Simulation summary

* rhombohedral ordered GeSe0.2S0.8 (space group R3m): r²SCAN G-modulus 16 GPa, Young modulus 40 GPa
* trigonal LaZrAg2Sb2 (space group P-3m1): SevenNet-0 (machine-learned potential) V/N 24 Å3/atom
* tetragonal K2BaPa2O7 (space group I4/mmm): r²SCAN magnitude of C_Q(Ba) 4.39 MHz, highest Ba NQR frequency 2.19 MHz, principal EFG component V_zz at the Pa site 3.17 ×10²¹ V/m², EFG asymmetry parameter η at the Pa site 0.00
* monoclinic ThTi2O6 (thorium titanate) (space group C2/m): r²SCAN highest principal lattice thermal conductivity (LTC) at 300 K from an r2SCAN phonon BTE calculation 4.80 W/m-K
* TiV5Cr6 (space group Immm): r²SCAN Drude plasma frequency 4.74 eV, root-mean-square Fermi velocity 3.37 ×10⁵ m/s, ρλ 8.68 ×10⁻¹⁶ Ω m², minimum unscreened plasma frequency 4.20 eV, maximum plasma energy ħω_p 5.19 eV, electrical resistivity times electron mean free path (ρ·λ) for transport along the best axis 6.92 ×10⁻¹⁶ Ω m²
* monoclinic (H5O2)(BF4) (space group P21/c): HSE computed bandgap energy 9.2 eV
* tetragonal TiRhCu2 (space group I4/mmm): GGA-PBEsol lowest q = 0 optical phonon frequency ν_opt (minus sign if imaginary) 164.0 cm⁻¹, 300 K lattice-scattering resistivity in the basal plane 14.87 μΩ-cm, phonon resistivity ρ_ph parallel to c at T = 300 K 30.18 μΩ-cm, EPC constant λ 0.289, electronic mean free path at T = 300 K 9.806 nm
* monoclinic BaHBrCl (space group Pm): r2SCAN+D4 (remark: without LO-TO splitting) maximum zone-center phonon frequency (no LO-TO splitting) 4351 cm⁻¹
* hexagonal lanthanum(III) bromide: vdW-DF-cx cell parameter a 7.898 Å, c lattice constant 4.480 Å; vs measured: a = 7.971, c = 4.522 Å
* tetragonal PbGeTe4 (space group I422), +1% isotropic strain within the (001) plane: MACE-MPA-0 (machine-learned potential) lowest q = 0 optical phonon frequency ν_opt (minus sign if imaginary) -101.9 cm⁻¹
* Rb3Te2S (space group P-62m): r2SCAN+rVV10 ΔH_f -1.0 eV/atom
* cubic SrMg4La (space group F-43m), neutral oxygen interstitial, 24 atoms per supercell: WC density of states within about 0.4 eV of the Fermi energy 0.808 states/eV per atom
* tetragonal SrGaAlTe4 (space group P4/nbm), absolute temperature 300 K: r2SCAN+rVV10 a-axis lattice thermal conductivity of a single 100 nm grain 1.1 W/m-K, phonon thermal conductivity in the b direction inside one 100 nm grain 1.1 W/m-K, lattice thermal conductivity along the c axis within a single 100 nm grain 1.7 W/m-K
* film of full-Heusler Co2FeGa(100) on cubic PbTiO3(100): r2SCAN+rVV10 (remark: this method failed a lab check: work of separation) work of separation 2.89 J m⁻²
* tetragonal PuSbTe (space group P4/nmm), 121Sb Mössbauer spectrum: r2SCAN+rVV10 Sb Mössbauer shift δ (w.r.t. InSb) -1.00 mm/s, antimony nuclear quadrupole coupling e²Qq 17.49 mm/s, principal EFG component V_zz at the Sb site -39.9 ×10²¹ V/m², EFG asymmetry parameter η at the Sb site 0.00
* tetragonal TiRh2Cd (space group P4/mmm): r²SCAN density of states at the Fermi energy 0.17 per eV per atom
* orthorhombic Fe5Co6Al (space group Immm): PBEsol+DMFT at 600 K with a fixed double counting, paramagnetic DMFT bandgap E_g in the PM phase 0.0 eV, largest equal-time local moment ⟨m_z²⟩^(1/2) from dynamical mean-field theory (DMFT) 2.72 Bohr magnetons, largest persistent on-site moment along one axis in the paramagnetic DMFT solution 2.48 Bohr magnetons
* tetragonal NiCuGa4 (space group I4/mcm): r²SCAN interband imaginary permittivity ε″ at 3 eV 22, interband imaginary permittivity ε″ at 5 eV 7.0
* monoclinic TiO2 (titania) (space group C2/c): DD-r2SCANH computed bandgap energy 6.4 eV; vs measured: TiO2 (phase not stated): band gap = 3.2 eV
* tetragonal Fr2VCl6 (space group I4/mmm): r2SCAN+U+rVV10 shifted to the HSE06 gap computed absorption onset relative to the band gap 0.25 eV, optical absorption edge at 10 μm⁻¹ (direct transitions only) 3.26 eV, optical absorption coefficient for vertical transitions at a wavelength of 589 nm 0.00 per μm, ideal PCE at 0.5 μm absorber thickness (direct transitions only) 6.2 %
* monoclinic BaCuB2O5 (space group C2): r2SCAN+rVV10 ΔH_f -2.4 eV/atom
* monoclinic Zn2SO (space group Pm): SCAN (remark: doubtful: it includes the strain energy of another functional's geometry) energy relative to the composition-weighted average of ZnO and ZnS in their R3m forms 76.78 meV/atom
* Sm3GaC (space group Pm-3m): r2SCAN with spin–orbit coupling (remark: The undoped crystal's own electrons and holes change the coefficient by 10 μV/K or more up to 10²⁰ per cm³ at 300 K, up to 10²¹ at 600 K and up to 10²¹ at 900 K, and the second set's often at heavier doping and lower temperature too. Those values hang on the overlap, and on giving electrons and holes the same relaxation time. r2SCAN can close a real gap) intrinsic electrical conductivity divided by the relaxation time at 300 K 27 ×10¹⁸ per Ω m s, intrinsic electrical conductivity divided by the relaxation time at 600 K 39 ×10¹⁸ per Ω m s, intrinsic electrical conductivity divided by the relaxation time at 900 K 52 ×10¹⁸ per Ω m s
* tetragonal LiBeP (space group P4/nmm), beryllium on the lithium site: r2SCAN with HSE06 band edges charge-state transition level (+/0) referenced to the VBM 1.60 eV, charge-state transition level (+/0) under the CBM 0.17 eV